DFT results

According to GGA-PBEsol, tetragonal RhSc<sub>4</sub>Mg<sub>3</sub> (P4/mmm) has a unit cell volume (Z = 1) of 169.1 Å³.
At the GGA-PBEsol level, monoclinic Al<sub>3</sub>GaInY<sub>2</sub>Sb<sub>7</sub> (Cm) shows a unit cell volume (Z = 2) of 816.7 Å³.